Simulation summary

compound; symmetry; method; result
hexagonal BeF4KLi; No. 173; r²SCAN; "Fröhlich α (electrons) 5.35; electron polaron binding energy 262 meV; polaronic electron mass 3.1 mₑ; averaged LO-phonon energy ELO 45 meV"
InLiO6Si2 pyroxene; -; r²SCAN; "Fröhlich α (electrons) 1.98; electron polaron binding energy 154 meV; polaronic electron mass 0.69 mₑ; Fröhlich polaron coupling constant for holes 6.33; averaged LO-phonon energy ELO 75 meV"
CaY2SnO6; R3; r²SCAN; "Fröhlich α (electrons) 1.83; electron polaron binding energy 135 meV; polaronic electron mass 0.70 mₑ; averaged LO-phonon energy ELO 72 meV"
tetragonal ordered Hg0.5Cd0.5S; No. 122; r2SCAN+rVV10 and r2SCAN; "Fröhlich α (electrons) 0.450; electron polaron binding energy 12 meV; polaronic electron mass 0.084 mₑ; Fröhlich polaron coupling constant for holes 1.30; hole-polaron binding energy Eb 34 meV; m* (hole polaron) 1.1 mₑ"
rhombohedral lanthanum formate; No. 160; r²SCAN; "Fröhlich α (electrons) 5.39; electron polaron binding energy 286 meV; polaronic electron mass 11 mₑ; Fröhlich polaron coupling constant for holes 8.16; averaged LO-phonon energy ELO 49 meV"
orthorhombic phosphenic fluoride; No. 19; r2SCAN+rVV10 and r2SCAN; "Fröhlich α (electrons) 2.61; electron polaron binding energy 168 meV; polaronic electron mass 0.98 mₑ; Fröhlich polaron coupling constant for holes 7.78; averaged LO-phonon energy ELO 62 meV"
rhombohedral CaO12S3Ti; No. 161; r²SCAN; "Fröhlich α (electrons) 9.30; Fröhlich polaron coupling constant for holes 10.2; averaged LO-phonon energy ELO 79 meV"
tetragonal Ag2BaF2Se2Sr; No. 99; r²SCAN; "Fröhlich α (electrons) 1.72; electron polaron binding energy 45 meV; polaronic electron mass 0.44 mₑ; Fröhlich polaron coupling constant for holes 3.43; hole-polaron binding energy Eb 94 meV"
orthorhombic Cu2GeS2Se2Zn; No. 31; r²SCAN; "Fröhlich α (electrons) 0.178; electron polaron binding energy 5.6 meV; polaronic electron mass 0.14 mₑ; Fröhlich polaron coupling constant for holes 0.378; hole-polaron binding energy Eb 12 meV; averaged LO-phonon energy ELO 31 meV"
tetragonal Cu2O2Sr; No. 141; r²SCAN; "Fröhlich α (electrons) 1.37; electron polaron binding energy 43 meV; polaronic electron mass 0.47 mₑ; Fröhlich polaron coupling constant for holes 2.62; hole-polaron binding energy Eb 85 meV"
orthorhombic CaO7Ti2Zn2; No. 44; r²SCAN; "Fröhlich α (electrons) 5.32; averaged LO-phonon energy ELO 78 meV"
fluoro-tremolite Ca2F2Mg5O22Si8; -; r²SCAN; "Fröhlich α (electrons) 2.21; electron polaron binding energy 176 meV; polaronic electron mass 0.74 mₑ; Fröhlich polaron coupling constant for holes 7.44; averaged LO-phonon energy ELO 77 meV"